DFT results

costibite CoSSb by DFT (r2SCAN) -> incompressibility 119 GPa
Ca4O9V2 (space group P-3c1, no. 165) by DFT (r2SCAN) -> frequency of the most intense IR-active phonon 589 cm⁻¹, intensity of the strongest infrared line 4781 km/mol, sum of IR intensities 15846 km/mol, maximum polar-mode LO frequency ωLO 775 cm⁻¹
Cu2Ge2MgSr (space group P-3m1, no. 164) by DFT (r2SCAN) (remark: metallic, and in good metals electrons carry most of the heat) -> carrier thermal conductivity at 300 K according to the Wiedemann–Franz law 37 W m⁻¹ K⁻¹, B/G 1.59, longitudinal wave velocity 4.83 km s⁻¹, transverse sound velocity 2.83 km s⁻¹, average sound velocity 3.13 km s⁻¹, Debye temperature θD 350 K, κ_min 0.82 W m⁻¹ K⁻¹
Ba3S7Sb2 (space group C2/c, no. 15) by r²SCAN+rVV10 shifted to the HSE06 gap -> direct absorption edge (α = 1 μm⁻¹) 2.84 eV, theoretical absorption onset relative to the band gap 0.07 eV, direct absorption edge (α = 10 μm⁻¹) 3.53 eV, direct-transition absorption coefficient α(589 nm) 0.00 per μm, ideal solar cell efficiency for a 0.5 μm thick absorber with direct absorption only 6.3 %
C6H18O8P2Zn (space group C2/c, no. 15) by r²SCAN+rVV10 -> incompressibility 17 GPa
pyrite-type As2Pt, holes in the valence band by r²SCAN + spin-orbit coupling (remark: The undoped crystal's own electrons and holes change the coefficient by 10 μV/K or more up to 10¹⁹ per cm³ at 600 K and up to 10¹⁹ at 900 K, and the second set's often at heavier doping and lower temperature too. Those values hang on the gap, and on giving electrons and holes the same relaxation time. r2SCAN usually makes a gap too narrow. HSE06 gives these bands a gap of 0.64 eV) -> maximum power factor divided by relaxation time at 300 K 27 ×10¹⁰ W/(m K² s), maximum power factor divided by relaxation time at 600 K 74 ×10¹⁰ W/(m K² s), maximum power factor divided by relaxation time at 900 K 120 ×10¹⁰ W/(m K² s)
CoTiZr (space group P2_1/m, no. 11) by DFT (r2SCAN) -> dNN(Ti–Co) 2.35 Å, dNN(Zr–Co) 2.64 Å
GaIr2MgSr2 (space group Ibam, no. 72) by DFT (r2SCAN) -> density of states at the Fermi level 0.25 per eV per atom
AlIO6Pb (space group P312, no. 149) by DFT (r2SCAN) -> B/G 2.09, longitudinal wave velocity 5.40 km s⁻¹, transverse sound velocity 2.92 km s⁻¹, average sound velocity 3.26 km s⁻¹, Debye temperature θD 408 K, κ_min 1.1 W m⁻¹ K⁻¹
Cd3S3TeZn (space group P3m1, no. 156), under 3 GPa pressure by SG4 -> theoretical E_gap 0.0 eV
Al2Ba3Pt7 (space group R-3m, no. 166) by DFT (r2SCAN) -> ρλ figure of merit along the worst transport axis 29.8 ×10⁻¹⁶ Ω m²
BiCl6CuTl (space group C2, no. 5) by r²SCAN+rVV10 -> hole effective mass mh* at 21° to the [10−1] axis 2.7 mₑ, hole effective mass mh* at 19° to the [101] axis 9.7 mₑ, hole effective mass along the b axis 16 mₑ
non-crystalline SiH (atomic ratio Si:H = 82:18, 2.229 g/cc) by r²SCAN+rVV10 (remark: a learned potential made the glass; this method failed its lab check; its conductivities tend to be low) -> AF thermal conductivity at 600 K 0.701 W m⁻¹ K⁻¹
CdCl6CrNa (space group P-31c, no. 163) by r²SCAN+U+rVV10 -> size of the Cl NMR quadrupolar coupling CQ 21.7 MHz, highest pure quadrupole resonance frequency of chlorine 12.0 MHz
Ca2NCl (space group R-3m) by DFT (r2SCAN) -> Ca-projected mean phonon frequency 212 cm⁻¹, N-projected mean phonon frequency 373 cm⁻¹, Cl-projected mean phonon frequency 159 cm⁻¹
Mg30MnO32Y (space group P4/mmm, no. 123) by r²SCAN+U -> saturation magnetization 0.087 T, spin polarization at EF -79 %